Simulation summary

Within an optimally tuned hybrid (PBE-based, with a spin-orbit correction), SrH$_{2}$ (space group Fm$\bar{3}$m, cubic) is found to have a computed difference between the minimum direct gap and the fundamental gap with the optimally tuned hybrid functional of 2.42 eV.